Simulation summary

- rhombohedral Zr2Si3C3Sn2 (R3m): LDA conventional cell volume (hexagonal axes, Z = 3) 477.4 Å³
- orthorhombic CaTiO3: PBEsol volume of the conventional unit cell 220.3 Å³, number of atoms in the cell 20
- orthorhombic Mn3Si (Pmmn): PET-OMat-S (machine-learned potential) cell volume (Z = 2) 90.31 Å³, volume per atom 11.29 Å³
- Ba4As2Br (I-42d): r2SCAN+rVV10 unit cell volume (Z = 4) 980.0 Å³
- tetragonal TiRh2Cu (P4/mmm): r²SCAN unit cell volume (Z = 1) 53.72 Å³
- tetragonal GeSnSTe (P4/mmm): PBEsol volume of the conventional unit cell (4 atoms) 100.3 Å³
- hexagonal WMoN2 (P-6m2): r²SCAN conventional cell volume 40.62 Å³, number of formula units Z 1
- trigonal Sc2AlN3 (P-3m1): PET-OMat-S (machine-learned potential) unit cell volume (Z = 1) 63.00 Å³, volume per atom 10.50 Å³
- hexagonal AlBNAs (P-6m2): LDA unit-cell volume 59.28 Å³, number of formula units Z 1
- AuRhCuZn (F-43m): MS2 unit cell volume (Z = 4) 219.1 Å³
- CSi3 (P-3m1): PET-OMAD-S (machine-learned potential) conventional cell volume (Z = 2) 116.2 Å³
- PbGe5Se6 (P-62m): r²SCAN volume of the conventional unit cell (12 atoms) 286.3 Å³